Sc2KTe3 [P-3m1] (spin-orbit: if heavy) was studied in Ziman's formula (on r2SCAN's electron-phonon coupling, with PBEsol's spin-orbit correction), where its rise of the phonon-limited resistivity with temperature at 300 K in r2SCAN, with any correction for spin-orbit coupling equals 0.354 % per K.
Within Ziman's formula (on r2SCAN's electron-phonon coupling, with PBEsol's spin-orbit correction), Al5Ni2Hf [I4/mmm] is found to have a rise of the phonon-limited resistivity with temperature at 300 K in r2SCAN, with any correction for spin-orbit coupling of 0.386 % per K.
ScLu2O3 [Pmmn] (spin-orbit: if heavy) was studied in Ziman's formula (on r2SCAN's electron-phonon coupling, with PBEsol's spin-orbit correction), where its rise of the phonon-limited resistivity with temperature at 300 K in r2SCAN, with any correction for spin-orbit coupling equals 0.413 % per K.